compound, symmetry, functional, constant-pressure heat capacity C_p at 300 K computed with the r2SCAN functional [J/(mol K)]
rhombohedral TmB2C, "R-3m, no. 166", "r2SCAN, quasi-harmonic to first order, at constant pressure, with the electrons' part, if any", 66.0
orthorhombic CoReTb, "Imma, no. 74", "r2SCAN, quasi-harmonic to first order, at constant pressure, with the electrons' part, if any", 74.4
monoclinic NbMg2N3, "Cc, no. 9", "r2SCAN, quasi-harmonic to first order, at constant pressure, with the electrons' part, if any", 111.0
hexagonal Zn3Cu3Nd2Ge3, "P-62m, no. 189", "r2SCAN, quasi-harmonic to first order, at constant pressure, with the electrons' part, if any", 274
chalcopyrite AlCuS2, -, "r2SCAN, quasi-harmonic to first order, at constant pressure, with the electrons' part, if any", 87.2
Li4ZnP2, Cc, "r2SCAN+rVV10, quasi-harmonic to first order, at constant pressure, with the electrons' part, if any", 153.3
LiBiF4, I41/a, "r2SCAN+rVV10, quasi-harmonic to first order, at constant pressure, with the electrons' part, if any", 132.6
cubic NiCo3Si8, "Pm-3m, no. 221", "r2SCAN, quasi-harmonic to first order, at constant pressure, with the electrons' part, if any", 257
BaLa2ZnO5, I4/mcm, "r2SCAN, quasi-harmonic to first order, at constant pressure, with the electrons' part, if any", 200.7
orthorhombic Sc5Si2Te2, "Cmcm, no. 63", "r2SCAN, quasi-harmonic to first order, at constant pressure, with the electrons' part, if any", 216.0
rhombohedral Hf7Ca2O16, "R-3, no. 148", "r2SCAN, quasi-harmonic to first order, at constant pressure, with the electrons' part, if any", 490
monoclinic WGeAs, "C2/m, no. 12", "r2SCAN, quasi-harmonic to first order, at constant pressure, with the electrons' part, if any", 70.5
BaCa7W8O32, P-4, "r2SCAN, quasi-harmonic to first order, at constant pressure, with the electrons' part, if any", 922
Y2Ir3Al, R-3m, "r2SCAN, quasi-harmonic to first order, at constant pressure, with the electrons' part, if any", 146.4
cubic Al5Ni4Mn7, "P-43m, no. 215", "r2SCAN, quasi-harmonic to first order, at constant pressure, with the electrons' part, if any", 378
Ir7Al, Fm-3m, "r2SCAN, quasi-harmonic to first order, at constant pressure, with the electrons' part, if any", 196.8
AlNbO3, Pmn21, "r2SCAN, quasi-harmonic to first order, at constant pressure, with the electrons' part, if any", 85.0
orthorhombic V2Mg3O8, "Cmce, no. 64", "r2SCAN+rVV10, quasi-harmonic to first order, at constant pressure, with the electrons' part, if any", 233
Hf2Ti2Al3, P6/mmm, "r2SCAN, quasi-harmonic to first order, at constant pressure, with the electrons' part, if any", 161.7
SbICl2, Pnma, "r2SCAN+rVV10, quasi-harmonic to first order, at constant pressure, with the electrons' part, if any", 101.2
cubic Mg3Dy, "Fm-3m, no. 225", "r2SCAN, quasi-harmonic to first order, at constant pressure, with the electrons' part, if any", 97.2
cubic Ni2MgGe, "Fm-3m, no. 225", "r2SCAN, quasi-harmonic to first order, at constant pressure, with the electrons' part, if any", 98.8
hexagonal Ni5O4S, "P6_3/mmc, no. 194", "r2SCAN, quasi-harmonic to first order, at constant pressure, with the electrons' part, if any", 217
cubic Sn2Co6B, "Fm-3m, no. 225", "r2SCAN, quasi-harmonic to first order, at constant pressure, with the electrons' part, if any", 212.4